Crystal; Symmetry; Functional; Rms displacement along one axis (Mg, 0 K) [pm]; Rms displacement along one axis (Mg, 300 K) [pm]; Rms displacement along one axis (Se, 0 K) [pm]; Rms displacement along one axis (Se, 300 K) [pm]; Rms displacement along one axis (Cd, 0 K) [pm]; Rms displacement along one axis (Cd, 300 K) [pm]
MgCdSe2; P3m1; DFT (r2SCAN); 6.1; 13.0; 4.7; 12.5; 4.8; 14.6